Task: estimate the r2SCAN result for anatase TiO<sub>2</sub>.
Answer: volume of the conventional unit cell (Z = 4) 137.5 Å³

Q: What does r2SCAN+U give for CsFeO2 [I-42d]?
A: The unit cell volume (Z = 4) is 296.6 Å³.

Task: estimate the r2SCAN result for ZrNiZn<sub>4</sub> [Pmma, #51].
Answer: unit-cell volume (Z = 2) 177.8 Å³ and volume per atom 14.82 Å³

Task: estimate the PBEsol result for InGa<sub>3</sub>P<sub>4</sub> [P3m1, #156].
Answer: unit cell volume 341.9 Å³ and number of formula units Z 2